Simulation summary

According to r2SCAN+rVV10 and r2SCAN, BaAg2SnSe2S2 (space group C2) has a Frohlich constant for electrons of 1.00, an Eb (electron polaron) of 20 meV, an electron polaron effective mass of 0.33 m0, a Frohlich coupling strength for holes of 1.20, a h⁺ polaron binding energy of 24 meV and a hole polaron effective mass of 0.51 m0.
According to r2SCAN+rVV10 and r2SCAN, Rb4CdCl6 (space group R-3c) has a Frohlich constant for electrons of 3.59, an Eb (electron polaron) of 87 meV, an electron polaron effective mass of 1.1 m0 and an average ħω_LO of 23 meV.
At the r2SCAN+rVV10 and r2SCAN level, BaZnCl4 (space group Pnna) shows a Frohlich constant for electrons of 3.39, an Eb (electron polaron) of 80 meV, an electron polaron effective mass of 1.0 m0, a Frohlich coupling strength for holes of 6.85 and an average ħω_LO of 23 meV.
At the r2SCAN+rVV10 and r2SCAN level, BaIn2As2 (space group P2/m) shows a Frohlich constant for electrons of 0.286, an Eb (electron polaron) of 5.6 meV, an electron polaron effective mass of 0.12 m0, a Frohlich coupling strength for holes of 0.449, a h⁺ polaron binding energy of 9.1 meV and a hole polaron effective mass of 0.26 m0.
According to r2SCAN, CuGa2AsS2 (space group I-4m2) has a Frohlich constant for electrons of 0.152, an Eb (electron polaron) of 5.6 meV, an electron polaron effective mass of 0.11 m0, a Frohlich coupling strength for holes of 0.341, a h⁺ polaron binding energy of 13 meV and a hole polaron effective mass of 0.59 m0.
According to r2SCAN, NaBiO2 (space group C2/c) has a Frohlich constant for electrons of 1.61, an Eb (electron polaron) of 84 meV, an electron polaron effective mass of 0.56 m0, a Frohlich coupling strength for holes of 2.39, a h⁺ polaron binding energy of 124 meV and a hole polaron effective mass of 1.5 m0.
According to r2SCAN+rVV10 and r2SCAN, PSe (space group P21/c) has a Frohlich constant for electrons of 0.281, an Eb (electron polaron) of 8.8 meV, an electron polaron effective mass of 0.94 m0 and an average ħω_LO of 32 meV.
According to r2SCAN, Ca2PdF6 (space group Cmce) has a Frohlich constant for electrons of 17.2 and an average ħω_LO of 52 meV.